At the r²SCAN level, cubic NbMn3Te4 [P-43m, cubic] shows a cell volume V (Z = 1) of 240.7 Å³. According to r²SCAN+rVV10, orthorhombic K3Au [Cmcm, orthorhombic] has a cell volume V (16 atoms) of 735.5 Å³. According to MACE-MPA-0 (machine-learned potential), cubic Mn3FeRu12 [Im-3m, cubic] has a cell volume V (Z = 2) of 431.2 Å³ and a volume per atom of 13.47 Å³. At the PET-OMAD-S+D3(BJ) (machine-learned potential) level, CuAu-ordered Ga2PAs [P-4m2] shows a cell volume V of 82.92 Å³ and a number of formula units Z of 1. According to r²SCAN, TiPd4Au2 [C2/m] has a cell volume V of 218.7 Å³ and a number of formula units Z of 2. According to EAM (force field), tetragonal TiAu4 [I4/m, tetragonal] has a cell volume V of 174.2 Å³ and a number of formula units Z of 2. According to MACE-MPA-0+D3(BJ) (machine-learned potential), tetragonal MgCdZn2S4 [I-42m, tetragonal] has a cell volume V of 344.0 Å³ and a number of formula units Z of 2. According to GFN1-xTB (tight binding), ε-Ti2N [P42/mnm] has a cell volume V (6 atoms) of 73.87 Å³.